Formula; Space group; Functional; Result
triclinic C₁₈H₁₅Cl₃CoN₂; P1̄; r²SCAN+rVV10; "conventional cell volume (Z = 2) 823.7 Å³; volume per atom 10.56 Å³"
orthorhombic NbMoCN; Pmm2; SevenNet-l3i5 (machine-learned potential); "conventional cell volume 86.44 Å³; number of atoms in the cell 8"
monoclinic W₂SSe₃; P2/m; optB88-vdW; "unit cell volume 249.1 Å³; number of formula units Z 2; volume per atom 20.76 Å³"
tetragonal HfTiZr₂O₈; I4̄2m; PET-OMat-S (machine-learned potential); "unit cell volume 269.2 Å³; number of atoms in the cell 24"